Simulation summary

- Na4Fr4Te3Se [I4mm], +3% axial strain along [110] at fixed cross-section: PET-MAD-S 1.6 (machine-learned potential) lowest ω_opt(Γ) (< 0 if imaginary) 17.43 cm^-1
- Sn6Ag3As [P3]: r²SCAN formation energy from the elements 0.05 eV/atom